Simulation summary

compound, symmetry, theory, result
Ni3Zn2In, P4/mmm, DFT (r2SCAN), Ni 3d partial density of states at the Fermi level per eV per Ni atom 0.71; Zn 3d partial density of states at the Fermi level per eV per Zn atom 0.012; In 5s partial density of states at the Fermi level per eV per In atom 0.053; In 5p partial density of states at the Fermi level per eV per In atom 0.29
MgNi4P3, P4/mmm, DFT (r2SCAN), Ni 3d partial density of states at the Fermi level per eV per Ni atom 0.63; P 3p partial density of states at the Fermi level per eV per P atom 0.39
orthorhombic Au2SnTe3, Imm2, r2SCAN+rVV10, Au 5d partial density of states at the Fermi level per eV per Au atom 0.097; Sn 5s partial density of states at the Fermi level per eV per Sn atom 0.066; Sn 5p partial density of states at the Fermi level per eV per Sn atom 0.090; Te 5s partial density of states at the Fermi level per eV per Te atom 0.009; Te 5p partial density of states at the Fermi level per eV per Te atom 0.22
La3PtIn3Ge2, P-62m, DFT (r2SCAN), Ge 4p partial density of states at the Fermi level per eV per Ge atom 0.13
hexagonal Ba5Ga5As, P-6m2, DFT (r2SCAN), Ba 5d partial density of states at the Fermi level per eV per Ba atom 0.32; Ga 4s partial density of states at the Fermi level per eV per Ga atom 0.020; Ga 4p partial density of states at the Fermi level per eV per Ga atom 0.15; As 4s partial density of states at the Fermi level per eV per As atom 0.007; As 4p partial density of states at the Fermi level per eV per As atom 0.026
cubic Ca3Rh4Sn13, Pm-3n, DFT (r2SCAN), Ca 3d partial density of states at the Fermi level per eV per Ca atom 0.28; Rh 4d partial density of states at the Fermi level per eV per Rh atom 0.31; Sn 5s partial density of states at the Fermi level per eV per Sn atom 0.082; Sn 5p partial density of states at the Fermi level per eV per Sn atom 0.45
cubic YIr4In, F-43m, DFT (r2SCAN), Y 4d partial density of states at the Fermi level per eV per Y atom 0.45; Ir 5d partial density of states at the Fermi level per eV per Ir atom 1.20; In 5s partial density of states at the Fermi level per eV per In atom 0.15; In 5p partial density of states at the Fermi level per eV per In atom 0.14
tetragonal ZrTaFeRu, P4mm, DFT (r2SCAN), Zr 4d partial density of states at the Fermi level per eV per Zr atom 0.44; Ta 5d partial density of states at the Fermi level per eV per Ta atom 0.47; Fe 3d partial density of states at the Fermi level per eV per Fe atom 0.44; Ru 4d partial density of states at the Fermi level per eV per Ru atom 0.24
orthorhombic Nb12In3Ga, Pmmm, DFT (r2SCAN), Nb 4d partial density of states at the Fermi level per eV per Nb atom 1.55; In 5s partial density of states at the Fermi level per eV per In atom 0.036; In 5p partial density of states at the Fermi level per eV per In atom 0.44; Ga 4s partial density of states at the Fermi level per eV per Ga atom 0.051; Ga 4p partial density of states at the Fermi level per eV per Ga atom 0.42
CrB-type SrGe, -, DFT (r2SCAN), Sr 4d partial density of states at the Fermi level per eV per Sr atom 0.29; Ge 4s partial density of states at the Fermi level per eV per Ge atom 0.029; Ge 4p partial density of states at the Fermi level per eV per Ge atom 0.16
tetragonal EuMnRhGe2, I-4m2, DFT (r2SCAN), Eu 5d partial density of states at the Fermi level per eV per Eu atom 0.41; Eu 4f partial density of states at the Fermi level per eV per Eu atom 1.55; Mn 3d partial density of states at the Fermi level per eV per Mn atom 0.48; Rh 4d partial density of states at the Fermi level per eV per Rh atom 0.51; Ge 4s partial density of states at the Fermi level per eV per Ge atom 0.024; Ge 4p partial density of states at the Fermi level per eV per Ge atom 0.29
rhombohedral Ti2Zn17, R-3m, DFT (r2SCAN), Ti 3d partial density of states at the Fermi level per eV per Ti atom 1.90; Zn 3d partial density of states at the Fermi level per eV per Zn atom 0.006
rhombohedral La3Rh8Pt, R-3m, DFT (r2SCAN), La 5d partial density of states at the Fermi level per eV per La atom 0.32; La 4f partial density of states at the Fermi level per eV per La atom 0.052; Rh 4d partial density of states at the Fermi level per eV per Rh atom 0.96; Pt 5d partial density of states at the Fermi level per eV per Pt atom 0.46
tetragonal Ca2NiIr3Sn4, P-4m2, DFT (r2SCAN), Ca 3d partial density of states at the Fermi level per eV per Ca atom 0.40; Ni 3d partial density of states at the Fermi level per eV per Ni atom 0.58; Ir 5d partial density of states at the Fermi level per eV per Ir atom 0.62; Sn 5s partial density of states at the Fermi level per eV per Sn atom 0.050; Sn 5p partial density of states at the Fermi level per eV per Sn atom 0.45
monoclinic Tl2PuSnSe4, P2/m, r2SCAN+rVV10, Se 4p partial density of states at the Fermi level per eV per Se atom 0.17
monoclinic Y2Fe17C2, C2/m, DFT (r2SCAN), Y 4d partial density of states at the Fermi level per eV per Y atom 0.43; Fe 3d partial density of states at the Fermi level per eV per Fe atom 0.37; C 2p partial density of states at the Fermi level per eV per C atom 0.58
tetragonal GdZrSb, I4/mmm, r2SCAN+rVV10, Gd 5d partial density of states at the Fermi level per eV per Gd atom 0.64; Gd 4f partial density of states at the Fermi level per eV per Gd atom 0.023; Zr 4d partial density of states at the Fermi level per eV per Zr atom 0.95; Sb 5s partial density of states at the Fermi level per eV per Sb atom 0.009; Sb 5p partial density of states at the Fermi level per eV per Sb atom 0.059
tetragonal Ca2Rh5Ga2Ge, P4/mbm, DFT (r2SCAN), Ca 3d partial density of states at the Fermi level per eV per Ca atom 0.11; Rh 4d partial density of states at the Fermi level per eV per Rh atom 0.29; Ga 4s partial density of states at the Fermi level per eV per Ga atom 0.008; Ga 4p partial density of states at the Fermi level per eV per Ga atom 0.14; Ge 4s partial density of states at the Fermi level per eV per Ge atom 0.005; Ge 4p partial density of states at the Fermi level per eV per Ge atom 0.19
ScNbRuRh, F-43m, DFT (r2SCAN), Sc 3d partial density of states at the Fermi level per eV per Sc atom 0.32; Nb 4d partial density of states at the Fermi level per eV per Nb atom 1.06; Ru 4d partial density of states at the Fermi level per eV per Ru atom 0.57; Rh 4d partial density of states at the Fermi level per eV per Rh atom 0.93
monoclinic Co2FeSe4, Cm, DFT (r2SCAN), Co 3d partial density of states at the Fermi level per eV per Co atom 0.41; Fe 3d partial density of states at the Fermi level per eV per Fe atom 0.43; Se 4p partial density of states at the Fermi level per eV per Se atom 0.28
hexagonal Ca3MgAl3Ge2, P-62m, DFT (r2SCAN), Ca 3d partial density of states at the Fermi level per eV per Ca atom 0.21; Al 3p partial density of states at the Fermi level per eV per Al atom 0.30; Ge 4s partial density of states at the Fermi level per eV per Ge atom 0.032; Ge 4p partial density of states at the Fermi level per eV per Ge atom 0.26
YPd6P4, P-6m2, DFT (r2SCAN), Y 4d partial density of states at the Fermi level per eV per Y atom 0.30; Pd 4d partial density of states at the Fermi level per eV per Pd atom 0.27; P 3p partial density of states at the Fermi level per eV per P atom 0.36
hexagonal Hf3Au4Si2, P-62m, DFT (r2SCAN), Hf 5d partial density of states at the Fermi level per eV per Hf atom 0.65; Au 5d partial density of states at the Fermi level per eV per Au atom 0.091; Si 3p partial density of states at the Fermi level per eV per Si atom 0.096
tetragonal Y2Rh2Au, P4/mbm, DFT (r2SCAN), Y 4d partial density of states at the Fermi level per eV per Y atom 0.52; Rh 4d partial density of states at the Fermi level per eV per Rh atom 0.47; Au 5d partial density of states at the Fermi level per eV per Au atom 0.11